At the r2SCAN+rVV10 level, Li3CeTh2Te6 (C2/m) shows a nearest-neighbour bond length d(Li–Te) of 2.98 Å, a nearest-neighbour bond length d(Th–Te) of 3.16 Å and a nearest-neighbour bond length d(Ce–Te) of 3.20 Å.

At the MACE-MPA-0 (machine-learned potential) level, MgCuZn2O4 (I-42m) (remark: without LO-TO splitting) shows a highest phonon wavenumber at q = 0 (without LO–TO splitting) of 472 cm^-1.

According to DFT-HSE06, BaSr2MnBr8 (P2/m) has a calculated band gap of 4.74 eV.

According to DFT-r2SCAN, CdSeF6 (R-3) has a nearest-neighbour bond length d(Se–F) of 1.94 Å and a nearest-neighbour bond length d(Cd–F) of 2.23 Å.

At the r2SCAN+rVV10 level, Ba8Rh3Pt (R-3m) (remark: metallic, and in good metals electrons carry most of the heat) shows a K/G of 1.96, a v_l of 2.02 km/s, a shear wave velocity of 1.11 km/s, an average speed of sound of 1.24 km/s, a characteristic Debye temperature Θ of 107 K and a minimum phonon thermal conductivity of 0.20 W/m-K.

At the r2SCAN with HSE06 band edges level, a N vacancy defect in Ca3AlN3 (P21/c) (4e (0.34, 0.07, 0.68)) shows an ε(0/−) − E_v of 3.38 eV and an E_c − ε(0/−) of 0.26 eV.

At the DFT-PBEsol level, CaFe2Al3 (P4/mmm) (remark: doubtful: it relaxed to a cell whose proportions differ from the given one's by over 8%) shows a minimum optical phonon frequency ω_min at the Γ point (imaginary modes negative) of 139.9 cm^-1.

According to DFT-r2SCAN, Ti2TaMo (Immm) has an electric field gradient (EFG) V_zz at titanium nuclei of -2.69 ×10²¹ V/m², a quadrupole asymmetry parameter for titanium of 0.77, a magnitude of the Ti quadrupole coupling constant of 16.1 MHz, a highest nuclear quadrupole resonance frequency of titanium of 3.23 MHz, an electric field gradient (EFG) V_zz at tantalum nuclei of -12.0 ×10²¹ V/m² and a quadrupole asymmetry parameter for tantalum of 0.01.